Computed values

orthorhombic ZrRhAl (Pnma); DFT (r2SCAN); stiffness matrix element C$_{44}$ 73.0 GPa; stiffness matrix element C$_{55}$ 16.1 GPa; stiffness matrix element C$_{66}$ 45.1 GPa
rhombohedral MnTiF$_{6}$ (R-3); r2SCAN+U; stiffness matrix element C$_{15}$ -5.5 GPa
C14H11N5 (P-1); r2SCAN+rVV10; stiffness matrix element C$_{44}$ 8.2 GPa; stiffness matrix element C$_{55}$ 6.4 GPa; stiffness matrix element C$_{66}$ 7.2 GPa; stiffness matrix element C$_{14}$ 2.5 GPa; stiffness matrix element C$_{15}$ -0.2 GPa; stiffness matrix element C$_{16}$ -5.2 GPa
triclinic C$_{22}$H$_{20}$N$_{2}$O$_{3}$ (P1); r2SCAN+rVV10; stiffness matrix element C$_{45}$ 0.4 GPa; stiffness matrix element C$_{46}$ -1.4 GPa; stiffness matrix element C$_{56}$ -0.7 GPa
monoclinic CaAgVO$_{4}$ (P2$_{1}$/m); DFT (r2SCAN) (remark: elastically unstable); stiffness matrix element C$_{11}$ 95.6 GPa; stiffness matrix element C$_{12}$ 3.9 GPa; stiffness matrix element C$_{13}$ 20.7 GPa; stiffness matrix element C$_{22}$ 34.1 GPa; stiffness matrix element C$_{23}$ 25.7 GPa; stiffness matrix element C$_{33}$ 126 GPa
ScMgZn (P63/mmc); DFT (r2SCAN); stiffness matrix element C$_{11}$ 120 GPa; stiffness matrix element C$_{12}$ 59.6 GPa; stiffness matrix element C$_{13}$ 17.5 GPa; stiffness matrix element C$_{33}$ 159 GPa; stiffness matrix element C$_{44}$ 33.8 GPa
tetragonal Ca$_{5}$MgIn$_{4}$ (P4/mmm); DFT (r2SCAN); stiffness matrix element C$_{11}$ 49.2 GPa; stiffness matrix element C$_{12}$ 28.4 GPa; stiffness matrix element C$_{13}$ 29.0 GPa; stiffness matrix element C$_{33}$ 46.4 GPa; stiffness matrix element C$_{44}$ 38.6 GPa; stiffness matrix element C$_{66}$ 36.3 GPa
triclinic PdSi$_{3}$P$_{2}$ (P1); DFT (r2SCAN); stiffness matrix element C$_{44}$ 77.1 GPa; stiffness matrix element C$_{55}$ 111 GPa; stiffness matrix element C$_{66}$ 97.3 GPa; stiffness matrix element C$_{14}$ 10.3 GPa; stiffness matrix element C$_{15}$ 4.3 GPa; stiffness matrix element C$_{16}$ -13.2 GPa